Calculated properties

According to r2SCAN meta-GGA, the monoclinic Ag1 Cu1 Ge1 Se3 (110) surface in Cc (Se-terminated, with Cu beneath) has a WF of 5.2 eV. At the r2SCAN meta-GGA level, tetragonal Ga2 Ir1 Lu1 Ru1 in I-4m2 (in the unit cell of LaRuIrGa2) shows a computed bandgap energy of 0.0 eV. At the PBE0 level, a N_i-Ga_Al pair in AlN (aluminum nitride) shows a (2+/3+) level relative to the valence band maximum of 0.57 eV, a (+/2+) level relative to the valence band maximum of 1.08 eV, a (0/+) level relative to the valence band maximum of 2.67 eV, an acceptor ionization energy (-/0) of 3.07 eV and a (3-/-) level relative to the valence band maximum of 5.36 eV. At the r2SCAN+U level, monoclinic As1 B1 Co1 Na3 O7 in P2_1/m shows a principal component of the electric field gradient at the cobalt site of 3.27 ×10²¹ V/m², a η of the EFG at Co of 0.93, a magnitude of e²qQ/h at the Co site of 33.2 MHz, a frequency of the uppermost Co NQR line of 6.45 MHz, a principal component of the electric field gradient at the boron site of 2.54 ×10²¹ V/m² and a η of the EFG at B of 0.38. According to r2SCAN+rVV10 shifted to the HSE06 gap, monoclinic Ca1 Se6 Sr5 in C2/m has a direct optical absorption onset E_onset at 1 μm⁻¹ of 3.69 eV, a computed absorption threshold measured from the band-gap energy of 0.64 eV, a direct optical absorption onset E_onset at 10 μm⁻¹ of 3.83 eV, an α_direct at λ = 589 nm of 0.00 per μm and an ideal solar cell efficiency η (thickness L = 0.5 μm, direct absorption) of 0.5 %. According to r2SCAN meta-GGA, hexagonal Ba5 Br2 O9 Ru2 in P6_3/mmc (at 600 kelvin) has a phonon thermal conductivity in the a direction inside one 100 nm grain of 0.83 W m-1 K-1, a grain-interior phonon thermal conductivity parallel to b at 100 nm grain size of 0.83 W m-1 K-1 and a κL ∥ c (within one 100 nm grain) of 0.44 W m-1 K-1. According to r2SCAN meta-GGA, orthorhombic Ag2 Ca1 In5 in Immm has an average Bader charge of Ca of 1.44 e, an average Bader charge of Ag of -0.70 e and an average Bader charge of In of -0.01 e. At the HSE06 hybrid DFT level, the point defect Sn_In in tetragonal In2 Ni4 Sr1 in I4/mcm (1 of 8 replaced) shows a mean density of states in a window of roughly ±0.4 eV centred on EF of 0.538 states/eV per atom. At the r2SCAN meta-GGA level, tetragonal Au5 In1 Sr1 in I-4m2 (remark: metallic, and in good metals electrons carry most of the heat) shows a bulk modulus divided by modulus of rigidity of 4.79, a compressional wave velocity of 3.04 km s⁻¹, a sound velocity vT (shear mode) of 1.23 km s⁻¹, a Debye sound velocity vD of 1.39 km s⁻¹, a Debye temperature of 151 K and a minimum lattice contribution to the thermal conductivity of 0.41 W m-1 K-1. At the r2SCAN+rVV10 level, orthorhombic Cl2 Cs1 Pr1 Te1 in Pnma shows a mean atomic volume of 36 Å³/atom. At the DFT (PBEsol) level, Mn7RuN8 in P4/mmm (far pair) (remark: not the ground state) shows a mean density of states in a window of roughly ±0.4 eV centred on EF of 0.654 states/eV per atom, a spin polarisation near the Fermi level of -11.17 %, a M_tot per cell of 40.08 μB, a largest atomic spin magnetic moment of 2.595 μB and a pair interaction energy (negative = attractive) of -0.068 eV. At the r2SCAN+rVV10 level, C2/c ZnSiO3(100) on I41/amd NbBO4(110) shows an ideal work of separation (W_sep) of 1.03 J m⁻² and a shortest distance across the interface of 1.98 Å.